| Formula | Symmetry | System | Functional | Result |
|---|---|---|---|---|
| Mg2Zr2N | P-3m1 | - | vdW-DF-cx | formation enthalpy -0.81 eV/atom |
| Y4SeS3Cl4 | Fmm2 | - | MACE-MPA-0+D3(BJ) (machine-learned potential) | bulk elastic modulus 27 GPa |
| Mn2B5(10-10) surface | P63/mmc | no spin | DFT (r2SCAN) | electron work function 4.59 eV |
| YHfNi2P2 | P63/mmc | - | DFT (r2SCAN) | bulk elastic modulus 160 GPa |
| BaBeUN3 | P21/m | - | DFT (r2SCAN) | ⟨q_Bader⟩(Ba) 1.44 e; ⟨q_Bader⟩(Be) 1.70 e; ⟨q_Bader⟩(U) 2.37 e; ⟨q_Bader⟩(N) -1.84 e |
| CeCdSn2 | P4/mmm | - | DFT (r2SCAN) | total DOS at the Fermi energy calculated with SOC 0.66 per eV per atom |
| ZrOTe | P4/nmm | - | r2SCAN+rVV10 and r2SCAN | Fröhlich coupling constant α for electrons 0.904; electron-polaron binding energy Eb 34 meV; electron effective mass including polaronic renormalisation 1.3 m_e; Fröhlich coupling constant α for holes 0.706; hole polaron binding energy 27 meV; hole polaron effective mass 0.55 m_e |
| ZnVO3(110) surface | Cmcm | outermost layer Zn, subsurface 3 O, from the bulk band edges | hybrid DFT (HSE06) | VBM depth below vacuum 6.29 eV |
| CrNi6In | P4/mmm | - | DFT (r2SCAN) | ε″ (interband, 0.5 eV) 64; ε″ (interband, 0.75 eV) 73; ε″ (interband, 1 eV) 66; ε″ (interband, 1.25 eV) 54; ε″ (interband, 1.5 eV) 45; ε″ (interband, 2 eV) 28 |
| MoSeS | P-3m1 | F(Se) | DD-RSH-CAM | (0/+1) donor level above the valence band 0.31 eV; (0/+1) donor level below the conduction band 0.93 eV |
| Ta3Co2In3 | P-62m | - | DFT (r2SCAN) | atomic volume 17.1 Å^3/atom |
| Li9Mg3(PO4)4F3 | P63 | - | DFT (r2SCAN) | 3p orbital population per P atom (occupied states) 1.1; VBM-referenced center of mass of the occupied P 3p partial DOS -4.79 eV; 2p orbital population per O atom (occupied states) 5.2; VBM-referenced center of mass of the occupied O 2p partial DOS -2.46 eV; 2p orbital population per F atom (occupied states) 5.8; VBM-referenced center of mass of the occupied F 2p partial DOS -3.10 eV |